Computed values

When K3In2I5 (C2/m) is calculated with PBEsol, the lowest ω_opt(Γ) (< 0 if imaginary) is 31.30 cm^-1.

When ordered Ta2Mo0.5W2.5 (P4/mmm) is calculated with HSE06, the lowest ω_opt(Γ) (< 0 if imaginary) is 46.01 cm^-1.

When Al3BN2P2 (P-4m2) (at 4 GPa) is calculated with PBEsol, the lowest ω_opt(Γ) (< 0 if imaginary) is 146.2 cm^-1, the κl,avg (300 K) is 95.44 W/mK, the phonon thermal conductivity perpendicular to the c-axis at room temperature is 111.0 W/mK, the lattice thermal conductivity κL along c at room temperature is 64.22 W/mK and the orientation-averaged phonon thermal conductivity at room temperature for isotopically pure material is 96.35 W/mK.

We ran PBEsol on Sr3Ga2S6 (I4/mmm) and found that its lowest ω_opt(Γ) (< 0 if imaginary) is 38.56 cm^-1.

We ran HSE12s+SOC on Pt3Rh (Pm-3m) (at 6 GPa) and found that its lowest ω_opt(Γ) (< 0 if imaginary) is 137.8 cm^-1.

We ran HSE03 on Y4RuCo (I422) and found that its lowest ω_opt(Γ) (< 0 if imaginary) is 60.51 cm^-1.

We ran HSE06 on Cs2TiF4Cl2 (C2/m) (at 2 GPa) and found that its lowest ω_opt(Γ) (< 0 if imaginary) is 36.42 cm^-1.

When SnSeTe (P-3m1) (on the lattice of PtSeTe) is calculated with r²SCAN+rVV10, the lowest ω_opt(Γ) (< 0 if imaginary) is 70.65 cm^-1.

When CsRbCd2P2 (P4mm) (-1.6% biaxial strain in the (001) plane) is calculated with r2SCAN, the lowest ω_opt(Γ) (< 0 if imaginary) is 60.81 cm^-1.

When Nb3Rh2Pt (P4/mmm) is calculated with SevenNet-0 (machine-learned potential), the lowest ω_opt(Γ) (< 0 if imaginary) is 63.21 cm^-1.

We ran PBEsol on SrBi2O6 (P-31m) (+4.5% biaxial strain in the (10-10) plane) and found that its lowest ω_opt(Γ) (< 0 if imaginary) is 72.10 cm^-1.

We ran PET-MAD-S 1.6 (machine-learned potential) on Ca3MgN (Pm-3m) and found that its lowest ω_opt(Γ) (< 0 if imaginary) is 154.9 cm^-1.

We ran MACE-MPA-0 (machine-learned potential) on FeGa3 (P42/mnm) and found that its lowest ω_opt(Γ) (< 0 if imaginary) is 43.55 cm^-1.

When ZrS2 (P6_3mc) (-3% biaxial strain in the (0001) plane) is calculated with HSE06+D3, the lowest ω_opt(Γ) (< 0 if imaginary) is 15.94 cm^-1.

When SrMg2AsBi (P3m1) (on the lattice of CaMg2AsBi) is calculated with PBEsol, the lowest ω_opt(Γ) (< 0 if imaginary) is 82.90 cm^-1.

When PtAl5 (P-3m1) is calculated with vdW-DF-cx, the lowest ω_opt(Γ) (< 0 if imaginary) is 70.63 cm^-1.